Calculations on electrons in MgHfF6 (R-3) with HSE06 + SOC yield an absolute Seebeck coefficient S(T = 300 K) at doping level N = 1e+18 cm⁻³ of -447 μV/K and an absolute Seebeck coefficient S(T = 300 K) at doping level N = 1e+19 cm⁻³ of -258 μV/K.
Calculations on holes in Zr(SO4)2 (Pnma) with HSE06 + SOC (remark: The holes are so heavy that they may hop rather than move in bands, which the calculation assumes) yield an absolute Seebeck coefficient S(T = 300 K) at doping level N = 1e+18 cm⁻³ of 752 μV/K, an absolute Seebeck coefficient S(T = 300 K) at doping level N = 1e+19 cm⁻³ of 553 μV/K, an absolute Seebeck coefficient S(T = 300 K) at doping level N = 1e+20 cm⁻³ of 357 μV/K and an absolute Seebeck coefficient S(T = 300 K) at doping level N = 1e+21 cm⁻³ of 172 μV/K.
With r²SCAN + SOC, we obtain for electrons in the conduction band of Mg$_3$WN$_3$ (#63) (remark: The undoped crystal's own electrons and holes change the coefficient by 10 μV/K or more up to 10²⁰ per cm³ at 300 K, up to 10²⁰ at 600 K and up to 10²¹ at 900 K, and the second set's often at heavier doping and lower temperature too. Those values, of which some even have their sign reversed, hang on the overlap, and on giving electrons and holes the same relaxation time. r2SCAN can close a real gap) an absolute Seebeck coefficient S(T = 300 K) at doping level N = 1e+18 cm⁻³ of 2 μV/K, an absolute Seebeck coefficient S(T = 300 K) at doping level N = 1e+19 cm⁻³ of 2 μV/K, an absolute Seebeck coefficient S(T = 300 K) at doping level N = 1e+20 cm⁻³ of -2 μV/K and an absolute Seebeck coefficient S(T = 300 K) at doping level N = 1e+21 cm⁻³ of 4 μV/K.
With HSE06 + SOC, we obtain for electrons in CaV2O6 (C2/m) an absolute Seebeck coefficient S(T = 300 K) at doping level N = 1e+18 cm⁻³ of -739 μV/K, an absolute Seebeck coefficient S(T = 300 K) at doping level N = 1e+19 cm⁻³ of -542 μV/K, an absolute Seebeck coefficient S(T = 300 K) at doping level N = 1e+20 cm⁻³ of -352 μV/K and an absolute Seebeck coefficient S(T = 300 K) at doping level N = 1e+21 cm⁻³ of -190 μV/K.